Computed values

crystal & space group & case & expt. & method & remark & result \\
\hline
cubic Mg2SnSe4 & Fd-3m, #227 & - & - & HSE & - & calculated minimum direct band gap 0.44 eV \\
orthorhombic Mg4Se3S & Pmn21, #31 & electrons & - & HSE06 + spin-orbit coupling & - & (PF/τ)_max (600 K) 5.3 ×10¹⁰ W/(m K² s); (PF/τ)_max (900 K) 9.6 ×10¹⁰ W/(m K² s) \\
triclinic SrLaTiTaO4N2 & P1, #1 & - & - & r²SCAN & - & crystal density 7.14 g/cc; signed distance to the hull of all other phases (positive above) 29 meV/atom; atomization energy per atom 6.75 eV atom⁻¹ \\
Gd0.375Y0.625TaO4 & C2/c & random alloy & - & r²SCAN & - & formation enthalpy -3.54 eV atom⁻¹ \\
cubic Mg6TiO8 & Fm-3m, #225 & uniaxial strain ε = -1.5% along [001] & - & r²SCAN & without LO-TO splitting & top zone-centre optical mode 674 cm-1 \\
TaNbCSe2 & P3m1 & sheet, 1 layer & - & r²SCAN+D3(BJ) & - & cleaving energy 0.53 J/m2 \\
amorphous B49C24H17N10 at 2.634 g/cm³ & - & - & - & r²SCAN+rVV10 & a learned potential made the glass; the glass is under strong stress & phonon heat capacity Cv(100 K) in the harmonic approximation 0.127 J/(g K); phonon heat capacity Cv(150 K) in the harmonic approximation 0.309 J/(g K); phonon heat capacity Cv(200 K) in the harmonic approximation 0.525 J/(g K); phonon heat capacity Cv(250 K) in the harmonic approximation 0.746 J/(g K); phonon heat capacity Cv(300 K) in the harmonic approximation 0.956 J/(g K); phonon heat capacity Cv(400 K) in the harmonic approximation 1.31 J/(g K) \\
SrCaSe2 & P4/mmm & - & - & r²SCAN+rVV10 & - & modulus of rigidity (G) 33.5 GPa; modulus of elasticity 82.0 GPa; Poisson's ratio 0.23; crystal density 4.20 g/cc; K 49.8 GPa; AU 0.55 \\
triclinic K7Ag3O8 & P1, #1 & - & - & r²SCAN shifted to the HSE06 gap & - & calculated optical absorption onset relative to Eg 0.16 eV; optical absorption edge at 10 μm⁻¹ (direct transitions only) 2.99 eV; absorption coefficient at 589 nm from direct transitions 0.00 per μm; limiting efficiency of a 0.5-micrometre-thick solar cell based on the direct absorption spectrum 6.6 % \\
zinc-blende CoO & F-43m & - & CoO (Fm-3m): formation enthalpy = -237.9 kJ/mol, or -1.233 eV/atom & r²SCAN+U & - & formation enthalpy -1.23 eV atom⁻¹ \\
Pu2Pt2In & P4/mbm & (100) surface, 3.8 Å film & - & r²SCAN+SOC & not the ground state & magnetization M 2.16 Bohr magnetons per atom \\
cubic Y2O3 & Ia-3, #206 & V(Y)-Si(Y) complex & - & PBE0 & the host may rearrange around Si_Y–v_Y(+1) & (1+/2-) thermodynamic transition level above the valence band edge 2.17 eV \\
orthorhombic MgAlON & Pca21, #29 & 600 K & - & r²SCAN & - & cubic force at classical thermal amplitudes (% of harmonic) 20; 4ph percentage of the scattering rate of heat-carrying modes 8; coherences' conductivity κC as a percentage of total lattice thermal conductivity 3 \\
AgCd2WO6 & C2/m & - & - & r²SCAN & - & me* 3.90 m_0 \\
orthorhombic NiZnAl & Pmmm, #47 & - & - & r²SCAN & - & crystal density 5.664 g/cc; mean nearest-neighbour distance 2.431 Å; a-axis lattice constant 2.603 Å; b-axis lattice constant 4.072 Å; unit-cell edge length c 4.178 Å; average distance from the Al site to its 10 nearest neighbors 2.654 Å \\
tetragonal Au2Ag & I4/mmm, #139 & point defect Li(Ag), 1 out of 9 & - & GGA-PBEsol & - & substitution energy -1.02 eV \\
ZrO2 & Pca21 & Si on Zr's site & - & r²SCAN with HSE06 band edges & further charges may be stable & E_ZPL (electron capture, initial charge +2) 4.36 eV; classical CC-diagram barrier to nonradiative electron trapping by a defect of charge +2 0.04 eV \\
trigonal Cs2LiRhH6 & P-3m1, #164 & - & - & r²SCAN & - & energy above hull (E_hull) 0.0 meV/atom; atomization energy per atom 2.72 eV atom⁻¹; crystal density 3.79 g/cc \\
tetragonal Cs2Sr2SbP & P4mm, #99 & - & - & r²SCAN+rVV10 & - & Vzz(Sr) -4.85 ×10²¹ V/m²; electric field gradient asymmetry η at the strontium nucleus 0.65; absolute value of the nuclear quadrupole coupling constant of strontium 35.8 MHz; highest nuclear quadrupole resonance frequency of strontium 5.75 MHz; Vzz(Sb) 5.79 ×10²¹ V/m²; electric field gradient asymmetry η at the antimony nucleus 0.00 \\
cassiterite (SnO2) & - & under biaxial strain of +2% in the (100) plane & - & GGA-PBEsol & - & ΔE vs. the undeformed cell 7.434 meV/atom; average in-plane stress (σxx + σyy)/2 (tensile > 0) 4.991 GPa \\
monoclinic Ti4Pd3Au2 & C2/m, #12 & - & - & r²SCAN & - & Ti 3d electron count per atom (filled states) 2.8; band center ε_3d − EF of occupied Ti states -1.76 eV; Pd 4d electron count per atom (filled states) 9.2; band center ε_4d − EF of occupied Pd states -3.46 eV; Au 5d electron count per atom (filled states) 9.5; band center ε_5d − EF of occupied Au states -5.42 eV \\
orthorhombic Cd2ZnS3 & Imm2, #44 & point defect Li(Cd) & - & r²SCAN with HSE06 band edges & - & luminescence band width at 300 K for capture of an electron by the defect with charge 0 0.40 eV \\
orthorhombic CdHg2SeTe2 & Cmc21, #36 & - & - & GGA-PBEsol & - & formation enthalpy -0.25 eV atom⁻¹ \\
orthorhombic Sn2Si3 & Imm2, #44 & under 1.5 GPa pressure & - & r²SCAN & - & average volume per atom 25.0 Å3/atom \\